Simulation summary

Task: estimate the r²SCAN+U result for monoclinic Tl₃Fe₂Mo₂O₁₃ [No. 8].
Answer: unit cell volume (40 atoms) 541.6 Å³ and volume per atom 13.54 Å³

Q: What does PBE+U give for trigonal AuCdVF₆ [No. 163]?
A: The unit cell volume (18 atoms) is 270.0 Å³.

Task: estimate the HSE06 hybrid DFT result for trigonal ordered Mg₀.₅Zn₀.₅S₀.₇₅Te₀.₂₅ [No. 156].
Answer: unit cell volume (8 atoms) 188.8 Å³ and volume per atom 23.60 Å³

Task: estimate the WC result for LiF [Fm-3m].
Answer: unit cell volume (8 atoms) 66.01 Å³